PBE predicts that CsI (#194) has a conventional cell volume (4 atoms) of 299.2 Å³ and a volume per atom of 74.80 Å³.
r²SCAN gives Ba3PtAu2 (Cmmm) a volume of the conventional unit cell (24 atoms) of 727.0 Å³.
r2SCAN+rVV10 predicts that ordered PbZn₂S₂.₅Se₀.₅ (#160) has a unit cell volume (hexagonal axes) of 863.8 Å³, a number of atoms in the cell of 36 and a volume per atom of 23.99 Å³.
MACE-MPA-0+D3(BJ) (machine-learned potential) predicts that TaVO5 (Pmm2) has a unit cell volume of 184.9 Å³ and a number of atoms in the cell of 14.